Calculated properties

Rh4Pt5Cu [P4/mmm] by r2SCAN => volume of the unit cell 143.6 Å³, number of atoms in the cell 10
CaP2 [P21/m] by MACE-MPA-0 (machine-learned potential) => unit cell volume 123.4 Å³, number of formula units Z 2
GaAl6Sb3As4 [C2/m] by r2SCAN => cell volume 576.9 Å³, number of formula units Z 2
YSbSe3 [Pnma] by r²SCAN+D4 => cell volume (20 atoms) 522.8 Å³